Computed values

| Formula | Symmetry | Method | Result |
|---|---|---|---|
| Fe6AlSi | No. 123 | DFT (r2SCAN) | EFG tensor eigenvalue Vzz for Al -0.52 ×10²¹ V/m²; EFG asymmetry parameter η at the Al site 0.00; magnitude of e²qQ/h at the Al site 1.85 MHz; highest NQR transition frequency for Al 0.556 MHz; EFG tensor eigenvalue Vzz for Si -0.11 ×10²¹ V/m²; EFG asymmetry parameter η at the Si site 0.00 |
| Ni5AgGa4 | No. 123 | DFT (r2SCAN) | EFG tensor eigenvalue Vzz for Ag -0.45 ×10²¹ V/m²; EFG asymmetry parameter η at the Ag site 0.00 |